First-principles data

SCOC (Sr2CuO2Cl2) (I4/mmm) by r2SCAN -> specific isochoric heat capacity cv at T = 298 K 0.460 J/(g K)
Ag8SiS6 (Pna21) by vdW-DF3-opt2 (remark: it relaxed far from the starting structure) -> enthalpy of formation -0.22 eV atom⁻¹